According to PBE0-1/3, S6 Ti1 Zr2 (P-31m, trigonal) (P-31m configuration, 33% heteroatomic pairs) (remark: doubtful: it includes the strain energy of another functional's geometry) has a total energy minus that of the P-31m configuration in which 67% of pairs are unlike of 4.672 meV/atom.